Simulation summary

With MACE-MPA-0 (machine-learned potential), we obtain for GaScN2 (gallium scandium nitride) in P3m1, #156 a cell volume V of 52.35 Å³, a number of formula units Z of 1 and a volume per atom of 13.09 Å³.
With r2SCAN, we obtain for Hf2Ti3Si4 (hafnium titanium silicide) in P21/c, #14 a volume of the unit cell of 286.0 Å³, a number of formula units Z of 2 and a volume per atom of 15.89 Å³.